First-principles data

formula  space group  system  experiment  method  result
Xe  Fm3̄m  -  Xe (fcc, Fm-3m): exciton binding energy 1.02 eV (Wannier series Rydberg, fitted for n >= 2); Xe (solid, Fm-3m): refractive index 1.49 (40 K)  HSE06+BSE  binding energy E_b of the lowest-energy direct exciton 1.591 eV; E_opt (first bright exciton) 5.792 eV; E_onset (α = 10 μm⁻¹) 5.564 eV; R at 589 nm 5.373 %; refractive index at 589 nm 1.603
Li₂SnF₆  P3̄1m  -  -  HSE06+BSE  binding energy E_b of the lowest-energy direct exciton 2.413 eV; E_opt (first bright exciton) 5.531 eV; refractive index at 589 nm including excitonic effects 1.535
SrCdS₂O₈  P3̄m1  -  -  HSE06+BSE  binding energy E_b of the lowest-energy direct exciton 1.076 eV; refractive index at 589 nm including excitonic effects 1.688
RbHS  P2₁/m  on the lattice of KHS  -  HSE06+BSE  binding energy E_b of the lowest-energy direct exciton 0.730 eV; E_opt (first bright exciton) 3.876 eV; refractive index at 589 nm including excitonic effects 1.924
MgAl2TiO6  R3  -3.6% uniaxial strain along [0001], other dimensions held  -  G0W0+BSE  binding energy E_b of the lowest-energy direct exciton 1.143 eV; E_opt (first bright exciton) 5.406 eV; refractive index at 589 nm including excitonic effects 1.951
Al₂SeSBr₂  P1̄  -  -  HSE06+BSE  binding energy E_b of the lowest-energy direct exciton 0.692 eV; refractive index at 589 nm including excitonic effects 2.121
InNF  C2/m  -  -  HSE06+BSE  binding energy E_b of the lowest-energy direct exciton 0.642 eV
hexagonal GeO₂  -  -3% uniaxial strain along [0001], other dimensions held  unstrained GeO2 (quartz, P3121): refractive index 1.735  HSE06+BSE  binding energy E_b of the lowest-energy direct exciton 0.783 eV; refractive index at 589 nm including excitonic effects 1.808
Mg₃P₂O₈  Cmce  -  Mg3P2O8 (farringtonite, P21/c): refractive index 1.54 (at 589 nm, least principal value, natural mineral)  HSE06+BSE  binding energy E_b of the lowest-energy direct exciton 0.903 eV; refractive index at 589 nm including excitonic effects 1.707
ferroelectric LiNbO₃  R3c  +2.4% uniaxial strain along [0001]  unstrained LiNbO3 (R3c): refractive index 2.15 (at 1300 nm)  G0W0+BSE  binding energy E_b of the lowest-energy direct exciton 0.729 eV; E_opt (first bright exciton) 5.098 eV; refractive index at 589 nm including excitonic effects 2.272
delafossite AgAlO₂  R3̄m  +1.6% biaxial strain in the (0001) plane, other dimensions held  -  HSE06+BSE  binding energy E_b of the lowest-energy direct exciton 0.444 eV; E_opt (first bright exciton) 3.903 eV; refractive index at 589 nm including excitonic effects 2.468
α-CaF₂  -  -0.75% uniaxial strain along [110]  unstrained CaF2 (Fm-3m): exciton binding energy 1 eV (single crystal, from exciton peak to conduction band bottom, spectra accuracy about 0.6 eV, X-ray emission/quantum yield spectra), refractive index 1.41 (at 4000 nm)  HSE06+BSE  binding energy E_b of the lowest-energy direct exciton 1.313 eV; E_opt (first bright exciton) 8.384 eV; refractive index at 589 nm including excitonic effects 1.574